Cs2LiFeH6 (cesium lithium iron hydride) (P-3m1) by r²SCAN → magnitude of C_Q(Li) 0.310 MHz, position of the highest-frequency peak in the lithium NQR spectrum 0.155 MHz, EFG tensor eigenvalue V_zz for Fe -12.4 ×10²¹ V/m², η of the EFG at Fe 0.26, EFG tensor eigenvalue V_zz for H 0.84 ×10²¹ V/m², η of the EFG at H 0.25
intermetallic CsRbPb2Bi2 (Imm2) by r2SCAN+rVV10 → magnitude of C_Q(Rb) 0.589 MHz, position of the highest-frequency peak in the rubidium NQR spectrum 0.300 MHz, EFG tensor eigenvalue V_zz for Pb -43.3 ×10²¹ V/m², η of the EFG at Pb 0.38, EFG tensor eigenvalue V_zz for Bi 59.5 ×10²¹ V/m², η of the EFG at Bi 0.52
MnNbOF5·4H2O (P21) by r2SCAN+U+rVV10 → magnitude of C_Q(Nb) 97.0 MHz, position of the highest-frequency peak in the niobium NQR spectrum 16.1 MHz
LaTiS3 (lanthanum titanium sulfide) (Pnma) by r²SCAN → magnitude of C_Q(Ti) 28.8 MHz, position of the highest-frequency peak in the titanium NQR spectrum 6.14 MHz
intermetallic BaIn2Sn3 (P6/mmm) by r²SCAN → magnitude of C_Q(In) 28.7 MHz, position of the highest-frequency peak in the indium NQR spectrum 4.78 MHz, EFG tensor eigenvalue V_zz for Sn 5.91 ×10²¹ V/m², η of the EFG at Sn 0.93
CaLaRh2N2 (calcium lanthanum rhodium nitride) (P-4m2) by r²SCAN → magnitude of C_Q(La) 29.8 MHz, position of the highest-frequency peak in the lanthanum NQR spectrum 6.38 MHz, EFG tensor eigenvalue V_zz for Rh -14.5 ×10²¹ V/m², η of the EFG at Rh 0.19, EFG tensor eigenvalue V_zz for N -3.41 ×10²¹ V/m², η of the EFG at N 0.03
Au2GeSb (R-3m) by r²SCAN → magnitude of C_Q(Sb) 42.5 MHz, position of the highest-frequency peak in the antimony NQR spectrum 12.8 MHz
intermetallic La2MgRh4Ga3 (P-4m2) by r²SCAN → magnitude of C_Q(Mg) 1.78 MHz, position of the highest-frequency peak in the magnesium NQR spectrum 0.533 MHz
Gd2Cu2O2TeS (P4mm) by r²SCAN → magnitude of C_Q(S) 5.37 MHz, position of the highest-frequency peak in the sulfur NQR spectrum 2.68 MHz
lithiophorite (LiMn3Al2O6(OH)6) by r2SCAN+U+rVV10 → magnitude of C_Q(Al) 1.55 MHz, position of the highest-frequency peak in the aluminum NQR spectrum 0.463 MHz
CuMnInTe3 (copper manganese indium telluride) (Cm) by r2SCAN+rVV10 → magnitude of C_Q(Mn) 7.05 MHz, position of the highest-frequency peak in the manganese NQR spectrum 1.88 MHz, EFG tensor eigenvalue V_zz for In -4.48 ×10²¹ V/m², η of the EFG at In 0.79, magnitude of C_Q(In) 83.5 MHz, position of the highest-frequency peak in the indium NQR spectrum 13.2 MHz
CsCaInSe3 (Cmcm) by r2SCAN+rVV10 → magnitude of C_Q(Ca) 1.49 MHz, position of the highest-frequency peak in the calcium NQR spectrum 0.318 MHz, EFG tensor eigenvalue V_zz for In -13.0 ×10²¹ V/m², η of the EFG at In 0.27, magnitude of C_Q(In) 243 MHz, position of the highest-frequency peak in the indium NQR spectrum 40.2 MHz
ScNi5B2 (scandium nickel boride) (Immm) by r²SCAN → magnitude of C_Q(B) 0.543 MHz, position of the highest-frequency peak in the boron NQR spectrum 0.281 MHz
intermetallic Rb2AuBi (Cmcm) by r2SCAN+rVV10 → magnitude of C_Q(Bi) 371 MHz, position of the highest-frequency peak in the bismuth NQR spectrum 61.7 MHz
LaBiO3 (lanthanum bismuth oxide) (R3c) by r²SCAN → magnitude of C_Q(Bi) 492 MHz, position of the highest-frequency peak in the bismuth NQR spectrum 82.0 MHz, EFG tensor eigenvalue V_zz for O 6.04 ×10²¹ V/m², η of the EFG at O 0.26, magnitude of C_Q(O) 3.74 MHz, position of the highest-frequency peak in the oxygen NQR spectrum 1.11 MHz
intermetallic Ti2Ni2Pt (P4/mbm) by r²SCAN → magnitude of C_Q(Ni) 31.9 MHz, position of the highest-frequency peak in the nickel NQR spectrum 16.0 MHz